According to r2SCAN, AuCu<sub>9</sub>Pd<sub>2</sub> (P4/mmm) (remark: metallic, and in good metals electrons carry most of the heat) has a bulk over shear modulus of 2.96, a longitudinal sound speed of 4.74 km/s, a transverse sound speed of 2.29 km/s, a mean sound speed of 2.57 km/s, a Debye temperature of 329 K and a minimum lattice thermal conductivity of 0.96 W/(m K).
At the HSE06 level, positive charge carriers (holes) in antiperovskite AlCEr<sub>3</sub> shows a Seebeck coefficient at 600 K (doping 1e+18 per cm³) of -31 μV/K, a Seebeck coefficient at 600 K (doping 1e+19 per cm³) of -29 μV/K, a Seebeck coefficient at 600 K (doping 1e+20 per cm³) of -15 μV/K and a Seebeck coefficient at 600 K (doping 1e+21 per cm³) of 65 μV/K.
At the r2SCAN+rVV10 shifted to the HSE06 gap level, C<sub>12</sub>H<sub>10</sub>Cl<sub>2</sub>N<sub>2</sub>O<sub>6</sub> (P-1) shows a refractive index at long wavelengths of 1.80, an electronic permittivity of 3.25, a refractive index at 589 nm of 1.85, a birefringence at long wavelengths of 0.429, a birefringence at 589 nm of 0.482 and a Abbe number of 22.
At the HSE06+SOC level, Cd<sub>0.875</sub>Zn<sub>0.125</sub>Se/Mg<sub>0.625</sub>Cd<sub>0.375</sub>Se, strained to GaSb (110) shows an electron barrier from the first layer into the second of 0.614 eV, a hole barrier from the first layer into the second of 0.410 eV, a calculated first layer's gap of 1.40 eV and a calculated second layer's gap of 2.42 eV.
At the r2SCAN+rVV10 level, AgS<sub>4</sub>Ta<sub>2</sub> (P3m1) shows an interband ε2 (0.5 eV) of 0.12, an interband ε2 (0.75 eV) of 0.00, an interband ε2 (1 eV) of 0.01, an interband ε2 (1.25 eV) of 1.7, an interband ε2 (1.5 eV) of 4.0 and an interband ε2 (2 eV) of 3.7.
According to r2SCAN+rVV10, Ag3Cr(NH3)6(CN)6·2H2O (P-1) has a mean Bader basin volume (Ag) of 24.0 Å³, a mean Bader basin volume (Cr) of 8.3 Å³, a mean Bader basin volume (C) of 12.9 Å³, a mean Bader basin volume (O) of 17.2 Å³, a mean Bader basin volume (N) of 16.9 Å³ and a mean Bader basin volume (H) of 3.0 Å³.
According to r2SCAN, quasi-harmonic to first order, Al<sub>2</sub>GdNi (Cmcm) has a mean linear thermal expansion at 300 K by r2SCAN of 9.52 10⁻⁶/K, a mean linear thermal expansion from 300 to 1000 K by r2SCAN of 10.1 10⁻⁶/K, a mean Grüneisen parameter at 300 K by r2SCAN of 1.18, a thermal pressure coefficient at 300 K by r2SCAN of 2.50 MPa/K, a thermal expansion along a at 300 K by r2SCAN of 11.9 10⁻⁶/K and a thermal expansion along b at 300 K by r2SCAN of 4.4 10⁻⁶/K.
At the r2SCAN+D3 level, amorphous Ge<sub>37</sub>Se<sub>63</sub> (remark: a learned potential made the glass) shows a calculated gap without tail states of 1.643 eV.
According to HSE06+D3, InSe (indium monoselenide) (C2/m) (-3% axial strain in the [001] direction) has a lattice constant a of 11.59 Å, a lattice constant b of 4.093 Å, a lattice constant c of 4.953 Å, a density of 5.822 g/cm³, a mean distance to the nearest neighbour of 2.668 Å and a shortest distance from Se to its first shell of neighbours of 2.668 Å. As measured, unstrained InSe (rhombohedral, R3m) has a density of 5.59 g/cm³.
At the r2SCAN+rVV10 level, stannite Cu2CdGeSe4 (I-42m) (-1.2% biaxial strain in the (001) plane) shows a volume of 22.6 Å³ per atom.
At the r2SCAN level, Fe3Co2Ir3 (Pmmm) shows a resistivity times mean free path along worst axis of 13.1 ×10⁻¹⁶ Ω m² and a spin polarisation of current of 38 %.
According to HISS, ordered Mg<sub>0.5</sub>Zn<sub>0.5</sub>SnSb<sub>2</sub> (I-4) has a volume of 32.6 Å³ per atom.